{"formula": "Sc-Ru-Ga compound ScRuGa", "sg": "P-62m, No. 189", "xc": "r2SCAN+SOC", "cell volume V (Z = 3) [Å³]": 145.8, "volume per atom [Å³]": 16.20}
{"formula": "Fe-Cu compound Fe5Cu", "sg": "Cmmm, No. 65", "xc": "DFT (r2SCAN)", "cell volume V [Å³]": 141.1, "number of formula units Z": 2}
{"formula": "manganese(II) pyrovanadate", "sg": "C2/c, No. 15", "xc": "PET-OMat-S (machine-learned potential)", "cell volume V (44 atoms) [Å³]": 657.2, "volume per atom [Å³]": 14.94}
{"formula": "CoNi3Si8", "sg": "Pm-3m", "xc": "SevenNet-0 (machine-learned potential)", "cell volume V [Å³]": 159.0, "number of formula units Z": 1}
{"formula": "Sc-Nb-Mn-Fe compound ScNbMnFe", "sg": "P-43m, No. 215", "xc": "DFT (PBEsol)", "cell volume V [Å³]": 227.4, "number of atoms in the cell": 16}
{"formula": "CoFe8Pt3", "sg": "P2/m", "xc": "DFT (PBEsol)", "cell volume V (12 atoms) [Å³]": 147.6}
{"formula": "Ir-Al compound IrAl3", "sg": "Pm-3m, No. 221", "xc": "DFT (PBE)", "cell volume V (4 atoms) [Å³]": 57.92}
{"formula": "lanthanum lutetium rhodium boride LaLuRh6B4", "sg": "P6/mmm, No. 191", "xc": "SevenNet-0 (machine-learned potential)", "cell volume V (12 atoms) [Å³]": 162.5}
{"formula": "SrRh2SiGe", "sg": "P4/nmm", "xc": "PET-OMat-S (machine-learned potential)", "cell volume V [Å³]": 184.5, "number of formula units Z": 2}
{"formula": "CaSnF6", "sg": "P312", "xc": "DFT (r2SCAN)", "cell volume V [Å³]": 121.9, "number of formula units Z": 1}
{"formula": "MgCu2SiSSe3", "sg": "Cm", "xc": "DFT (r2SCAN)", "cell volume V [Å³]": 336.5, "number of formula units Z": 2}
{"formula": "Ba2AgO3", "sg": "Immm", "xc": "DFT (r2SCAN)", "cell volume V [Å³]": 218.0, "number of atoms in the cell": 12}
{"formula": "Mn4Sb2O9", "sg": "Pbam", "xc": "PBE+U", "cell volume V (Z = 2) [Å³]": 417.9, "volume per atom [Å³]": 13.93}
{"formula": "ordered W0.75Mo0.25", "sg": "P2/m, No. 10", "xc": "SevenNet-l3i5 (machine-learned potential)", "cell volume V [Å³]": 64.56, "number of atoms in the cell": 4}
{"formula": "yttrium rhodium silicide YRh2Si2", "sg": "I4/mmm, No. 139", "xc": "DFT (PBEsol)", "cell volume V [Å³]": 159.7, "number of atoms in the cell": 10}
{"formula": "elemental tin", "sg": "P6_3/mmc, No. 194", "xc": "DFT (PBEsol)", "cell volume V [Å³]": 105.1, "number of atoms in the cell": 4}
{"formula": "Li-Y-Sn compound Li2YSn", "sg": "Fm-3m, No. 225", "xc": "DFT (r2SCAN)", "cell volume V (Z = 4) [Å³]": 310.7, "volume per atom [Å³]": 19.42}
{"formula": "imiterite (Ag2HgS2)", "sg": "P21/c", "xc": "r2SCAN+D3(BJ)-ATM", "cell volume V [Å³]": 204.0, "number of formula units Z": 2}
{"formula": "Mn2Fe2PtNi3", "sg": "Amm2", "xc": "DFT (PBEsol)", "cell volume V [Å³]": 189.5, "number of formula units Z": 2, "volume per atom [Å³]": 11.84}
{"formula": "scandium ruthenium antimonide ScRu2Sb", "sg": "Fm-3m, No. 225", "xc": "r2SCAN+rVV10", "cell volume V [Å³]": 253.1, "number of formula units Z": 4}
{"formula": "Fe3AlGe2", "sg": "P6/mmm", "xc": "DFT (PBEsol)", "cell volume V [Å³]": 83.31, "number of formula units Z": 1}
{"formula": "ordered SnSi1.5Ge1.5C", "sg": "Imm2, No. 44", "xc": "DFT (PBE)", "cell volume V (20 atoms) [Å³]": 376.9}
{"formula": "Ti-Mo compound TiMo2", "sg": "I4/mmm, No. 139", "xc": "EAM (force field)", "cell volume V [Å³]": 96.47, "number of atoms in the cell": 6}
{"formula": "rubidium vanadium tungsten oxide RbVWO6", "sg": "Cc, No. 9", "xc": "DFT (r2SCAN)", "cell volume V (Z = 4) [Å³]": 522.4}
{"formula": "niobium manganese iron boride Nb3Mn10Fe2B4", "sg": "Immm, No. 71", "xc": "DFT (r2SCAN)", "cell volume V [Å³]": 487.5, "number of formula units Z": 2, "volume per atom [Å³]": 12.83}
{"formula": "Sb2OSe2", "sg": "C2/m, No. 12", "xc": "rVV10", "cell volume V [Å³]": 500.0, "number of formula units Z": 4}
{"formula": "RbKSb2O4", "sg": "C2", "xc": "DFT (r2SCAN)", "cell volume V (16 atoms) [Å³]": 321.4}
{"formula": "zinc-blende lead monosulfide", "xc": "hybrid DFT (HSE06)", "cell volume V [Å³]": 288.6, "number of atoms in the cell": 8}
{"formula": "palladium monoselenide", "sg": "P4_2/m, No. 84", "xc": "DFT (r2SCAN)", "cell volume V [Å³]": 320.8, "number of atoms in the cell": 16, "volume per atom [Å³]": 20.05}
{"formula": "Eu-Ag-Al compound Eu2Ag2Al", "sg": "Immm, No. 71", "xc": "BEEF-vdW", "cell volume V (10 atoms) [Å³]": 263.9}
{"formula": "Cu-Pd-Ag compound CuPdAg4", "sg": "C2/m, No. 12", "xc": "hybrid DFT (HSE06)", "cell volume V (12 atoms) [Å³]": 196.0}
{"formula": "Sc-Zr-Ag compound Sc5Zr4Ag", "sg": "P4/mmm, No. 123", "xc": "DFT (r2SCAN)", "cell volume V [Å³]": 230.0, "number of atoms in the cell": 10}